Simulation summary

Calculations on ErAgSe$_2$ (space group P2$_1$2$_1$2$_1$, #19) with DFT-r2SCAN yield a volume of the conventional unit cell of 389.3 Å³ and a number of atoms in the cell of 16. With DFT-r2SCAN, we obtain for ThCu2Sn2 (space group P4/nmm) a volume of the conventional unit cell of 207.8 Å³ and a number of formula units Z of 2. Calculations on Al$_2$In$_2$Sb$_3$N (space group Cmm2, #35) with rev-vdW-DF2 yield a volume of the conventional unit cell of 428.2 Å³, a number of formula units Z of 2 and a volume per atom of 26.76 Å³. Calculations on MgSc$_2$Nb$_3$N$_6$ (space group C2/m, #12) with DFT-r2SCAN yield a volume of the conventional unit cell of 258.0 Å³ and a number of formula units Z of 2. Calculations on AgIBr (space group P-1) with vdW-DF3-opt2 yield a volume of the conventional unit cell (6 atoms) of 182.0 Å³. Calculations on B1 strontium monosulfide with PET-MAD-S 1.6 (machine-learned potential) yield a volume of the conventional unit cell (Z = 4) of 221.2 Å³. Calculations on Ti$_2$Co$_3$Cu$_3$ (space group Fmmm, #69) with EAM (force field) (remark: doubtful: it relaxed to a cell whose proportions differ from the given one's by over 8%) yield a volume of the conventional unit cell of 410.6 Å³ and a number of formula units Z of 4. Calculations on Y2PtP2S (space group Pm) with r2SCAN+rVV10 yield a volume of the conventional unit cell (12 atoms) of 235.6 Å³. With PET-OMat-S (machine-learned potential), we obtain for hcp indium metal (space group P6$_3$/mmc, #194) a volume of the conventional unit cell (2 atoms) of 55.56 Å³. With r2SCAN+rVV10, we obtain for Zr4As3 (space group I-43d) a volume of the conventional unit cell (Z = 4) of 539.0 Å³. With DFT-r2SCAN, we obtain for YMoO$_4$ (space group I4$_1$/a, #88) a volume of the conventional unit cell of 297.8 Å³ and a number of formula units Z of 4. With DFT-PBEsol, we obtain for MnRu$_3$In$_4$Sn$_4$ (space group P4, #75) a volume of the conventional unit cell of 236.2 Å³, a number of formula units Z of 1 and a volume per atom of 19.68 Å³. With Stillinger-Weber (force field), we obtain for Cd3SSe2 (space group P3m1) a volume of the conventional unit cell (6 atoms) of 160.3 Å³ and a volume per atom of 26.71 Å³. With PET-OMat-S+D3(BJ) (machine-learned potential), we obtain for BiSbSeTe2 (space group R3m) a volume of the conventional unit cell (hexagonal axes, Z = 6) of 927.9 Å³. Calculations on Sn$_2$HfSiS$_2$Se$_6$ (space group Cm, #8) with r2SCAN+D3(BJ) yield a volume of the conventional unit cell (24 atoms) of 587.9 Å³. Calculations on ScSnGeSbSe$_5$ (space group P3m1, #156) with rev-vdW-DF2 yield a volume of the conventional unit cell of 232.6 Å³, a number of formula units Z of 1 and a volume per atom of 25.84 Å³. With DFT-r2SCAN, we obtain for ScSbSe (space group P4/nmm, #129) a volume of the conventional unit cell (6 atoms) of 146.2 Å³. Calculations on CaPb$_2$Te$_3$ (space group P$\bar{3}$m1, #164) with PET-MAD-S 1.6 (machine-learned potential) yield a volume of the conventional unit cell (6 atoms) of 205.6 Å³. With DFT (LDA), we obtain for scheelite zirconium orthogermanate a volume of the conventional unit cell (Z = 4) of 245.2 Å³. With PET-OMAD-S (machine-learned potential), we obtain for MgH$_2$MoO$_5$ (space group P$\bar{1}$, #2) a volume of the conventional unit cell (Z = 2) of 211.5 Å³. With DFT-PBEsol, we obtain for MgSe (space group P42/mnm) a volume of the conventional unit cell (8 atoms) of 218.3 Å³ and a volume per atom of 27.29 Å³. With DFT-r2SCAN, we obtain for Na$_8$Sn (space group I4/mmm, #139) a volume of the conventional unit cell (18 atoms) of 595.3 Å³ and a volume per atom of 33.07 Å³. With DFT-r2SCAN, we obtain for CoNi$_3$Ga$_4$ (space group I4/mmm, #139) a volume of the conventional unit cell (16 atoms) of 191.0 Å³. With DFT-PBE, we obtain for CsCrSe2 (space group R-3m) a volume of the conventional unit cell (hexagonal axes, Z = 3) of 320.6 Å³ and a volume per atom of 26.72 Å³.